At the DFT-r2SCAN level, the (10-11) facet of hexagonal MnCu4In in P6_3mc, hexagonal (outermost layer a half-occupied layer of Cu, subsurface 2 Cu and In and, on the other side, outermost layer a half-occupied layer of Cu, subsurface 2 Cu and Mn) shows a mean surface excess energy per unit area of 1.56 J/m2 and a tensile surface stress averaged over both faces and all in-plane directions of 1.3 N/m.

At the DFT-r2SCAN level, the (001) facet of monoclinic SrLa3Cr4O12 in Cm, monoclinic (outermost layer O, subsurface Cr2O2, O and La2O2 and, on the other side, outermost layer SrLaO2, subsurface O, Cr2O2 and O) shows a mean surface excess energy per unit area of 1.39 J/m2 and a tensile surface stress averaged over both faces and all in-plane directions of 1.9 N/m.